First-principles data

Q: What does r2SCAN+SOC give for Rb2KAsF6 (Fm-3m)?
A: The magnitude of the valence-band spin splitting is 0.00 meV, the spin-splitting coefficient α_VB is 0.00 eV Å, the conduction-band spin splitting is 0.00 meV and the conduction-band spin-splitting coefficient α is 0.00 eV Å.

Task: estimate the HSE03 result for a (100) slab of FrLiHgSe2 (I-4m2, no. 119) (thickness t = 6.6 Å).
Answer: calculated electronic band gap 1.57 eV

Q: What does HSE06 give for Sr3InTi2O9 (P-3m1, no. 164)?
A: The calculated electronic band gap is 0.00 eV.

Q: What does r2SCAN+rVV10 give for Cu2PuS3 (P21/m, no. 11)?
A: The distance between the nearest copper and sulfur atoms is 2.29 Å and the distance between the nearest plutonium and sulfur atoms is 2.64 Å.

Q: What does r2SCAN with HSE06 band edges give for a Mo-on-Lu antisite (Mo_{Lu}) in Na2LuMoO4(PO4) (Ibca, no. 73) (growth conditions most conducive to defect formation)?
A: The E_f(q = +3, E_F = E_VBM) is -6.00 eV, the E_f(q = +2, E_F = E_VBM) is -4.43 eV, the E_f(q = +1, E_F = E_VBM) is -2.03 eV and the E_f(q = 0, E_F = E_VBM) is 1.67 eV.

Q: What does PBE give for BaCuTeF (P4/nmm, no. 129)?
A: The average volume per atom is 23.4 Å^3/atom.

Q: What does PBEsol against the same mixture relaxed again give for YRh5 (P6/mmm) (compare: mixture)?
A: The PBEsol energy relative to the mixture of competing phases is 101 meV per atom.

Task: estimate the r2SCAN+rVV10 result for Er2SeS2 (Immm, no. 71).
Answer: phonon thermal conductivity κ_ph in the direction where it is highest, from the Boltzmann equation with r2SCAN at 300 K 8.36 W/m·K

Task: estimate the GW (G0W0 from r2SCAN) result for KTaB2O6 (Pmn21).
Answer: calculated electronic band gap 6.38 eV

Task: estimate the r²SCAN result for Ca2Cu5Si3 (Ibam).
Answer: unscreened intraband plasma energy 3.83 eV, lowest principal unscreened plasma frequency 3.35 eV, ħω of the lowest plasmon 14.33 eV, plasmonic figure of merit −ε′/ε″ at 633 nm 0.88, total solar absorptance of an opaque surface 32 % and visible transmittance T_vis at a film thickness of 10 nm 40 %

Q: What does r2SCAN+U+rVV10 give for K2MnBr6 (P21/c, no. 14)?
A: The potassium electric field gradient (V_zz) is 0.78 ×10²¹ V/m², the asymmetry parameter η of the K EFG tensor is 0.20, the absolute value of the nuclear quadrupole coupling constant of potassium is 1.14 MHz, the highest nuclear quadrupole resonance frequency of potassium is 0.572 MHz, the manganese electric field gradient (V_zz) is 0.23 ×10²¹ V/m² and the asymmetry parameter η of the Mn EFG tensor is 0.10.

Q: What does r2SCAN with independent particles and HSE06's gap, at 589 nm give for Sr2MgGe2O7 melilite?
A: The refractive-index anisotropy Δn at 589 nm (when below the direct energy gap) is 0.041 and the index of refraction at λ = 589 nm (if hν is below the direct bandgap) is 1.70.

Q: What does r²SCAN give for Mg14ZrBi (Amm2, no. 38)?
A: The average Bader volume of Mg is 18.3 Å³, the average Bader volume of Zr is 60.7 Å³ and the average Bader volume of Bi is 47.1 Å³.

Task: estimate the r²SCAN result for CaHgSi (F-43m, no. 216).
Answer: formation energy per atom -0.27 eV per atom

Task: estimate the r²SCAN result for Ag4BrF3 (Cmmm, no. 65).
Answer: calculated electronic band gap 0.00 eV

Task: estimate the r2SCAN+rVV10 result for BaIn2P2 (P21/m, no. 11).
Answer: calculated electronic band gap 0.69 eV